First-principles data

According to DFT-r2SCAN, BaY2Ni4Ga2 (C2/m, monoclinic) has a bandwidth of hyperbolic dispersion of 0.00 eV and a mean imaginary dielectric constant ε₂ due to interband transitions at wavelengths of 800 to 2500 nm of 35.
At the HSE06+SOC level, electrons in the conduction band of beryllium hypophosphite (P41212, tetragonal) shows a thermoelectric power (TEP) at 300 K with doping of 1e+18 per cubic centimetre of -620 μV K⁻¹, a thermoelectric power (TEP) at 300 K with doping of 1e+19 per cubic centimetre of -423 μV K⁻¹ and a thermoelectric power (TEP) at 300 K with doping of 1e+20 per cubic centimetre of -236 μV K⁻¹.
According to r²SCAN+rVV10, ordered Tl3Te1.5S0.5 (C2/m, monoclinic) has a Tl–S nearest-neighbor distance of 2.83 Å and a nearest-neighbour spacing d(Te–Te) of 3.00 Å.
According to r²SCAN+rVV10 and r²SCAN, KLaSiS4 (P21, monoclinic) (remark: signs depend on the cell's orientation) has a piezoelectric constant d14 of -1.4 pC/N, a piezoelectric constant d16 of -2.9 pC/N, a piezoelectric constant d21 of 0.3 pC/N, a piezoelectric constant d22 of 24.9 pC/N, a piezoelectric constant d23 of -6.6 pC/N and a piezoelectric constant d25 of -4.2 pC/N.
According to DFT-r2SCAN, Zr4AuGe (P4/mcc) has a n(Zr 4d) per atom summed over filled states of 3.1, an occupied Zr 4d band centre relative to E_F of -1.36 eV, a n(Au 5d) per atom summed over filled states of 9.4, an occupied Au 5d band centre relative to E_F of -5.51 eV, a n(Ge 4s) per atom summed over filled states of 1.3 and an occupied Ge 4s band centre relative to E_F of -8.85 eV.
According to DD-RSH-CAM, a N-site vacancy in Zn2VN3 (Cmc21, orthorhombic) (Wyckoff position 8b at (0.15, 0.18, 0.39)) has a trap level E_t − E_v (+2/+1) of 1.17 eV, a trap depth E_c − E_t (+2/+1) of 1.59 eV, a trap level E_t − E_v (+1/0) of 1.31 eV and a trap depth E_c − E_t (+1/0) of 1.45 eV.
According to revTPSS, CoFeAl (I4mm, tetragonal) has a ΔE_f of -0.28 eV atom⁻¹.
At the DFT-r2SCAN level, Cu4Ni2InSn (Imma, orthorhombic) shows a near-Fermi-level density of states (DOS, window half-width ≈ 0.4 eV) of 0.420 states/eV per atom.
According to DFT-HSE06, the Cu 2p3/2 core level of Cu2SiS3 (Cmc21) has a VBM-referenced binding energy (BE) of 929.66 eV.
At the DFT-r2SCAN level, BaSn2O3 (C2, monoclinic) shows an elastic stiffness constant C46 of 2.8 GPa.
At the PET-OMAD-S (machine-learned potential) level, Ir2Rh (Immm, orthorhombic) shows a compression modulus of 356 GPa.
At the HSE06+SOC level, electrons in the conduction band of beta-lead(II) oxide shows a thermoelectric power (TEP) at 900 K with doping of 1e+18 per cubic centimetre of -629 μV K⁻¹, a thermoelectric power (TEP) at 900 K with doping of 1e+19 per cubic centimetre of -431 μV K⁻¹, a thermoelectric power (TEP) at 900 K with doping of 1e+20 per cubic centimetre of -238 μV K⁻¹ and a thermoelectric power (TEP) at 900 K with doping of 1e+21 per cubic centimetre of -81 μV K⁻¹.
At the BEEF-vdW level, CaScB4 (P6/mmm, hexagonal) shows a calculated E_g of 0.00 eV.
According to DFT-r2SCAN, Ba2Zn2Sb2O (P63/mmc, hexagonal) has a minimum optical phonon frequency ω_min at the Γ point (imaginary modes negative) of 35.95 1/cm, an orientation-averaged phonon thermal conductivity at 300 K of 3.115 W/mK, a lattice thermal conductivity perpendicular to the c axis at 300 K of 3.399 W/mK, a lattice thermal conductivity κ_L along c at 300 K of 2.546 W/mK and an average lattice thermal conductivity of the isotopically pure crystal at 300 K of 3.152 W/mK.
At the r²SCAN+D3(BJ)-ATM level, AlP (P42/mnm) shows a minimum optical phonon frequency ω_min at the Γ point (imaginary modes negative) of 45.85 1/cm, an orientationally averaged electronic relative permittivity ε_r,∞ of 7.102, a direction-averaged n(0) of 2.665 and an optical birefringence (extraordinary minus ordinary) of -0.043. In experiments on AlP (zincblende, F-43m), the electronic permittivity is 7.6 (300 K) and the refractive index is 3 (300 K).
At the PBE0 level, a N–vacancy defect pair (N(O)–V(Ga)) in IGZO (P2/m, monoclinic) (alloy with ordered site occupancy) (remark: the host may rearrange around N_O–v_Ga(0); the host may rearrange around v_Ga(0); v_Ga can rearrange into a lower defect) shows a binding energy of the complex (energy cost of separating the pair) for N(O)^0 + V(Ga)^0 → (N(O)–V(Ga))^0 of 3.36 eV.